DFT results

crystal, symmetry, theory, result
α-BeCl2, -, DFT-r2SCAN, cell volume V 284.5 Å³; number of formula units Z 4
AlB4N4P, Cm, PET-OMat-S (machine-learned potential), cell volume V (20 atoms) 157.4 Å³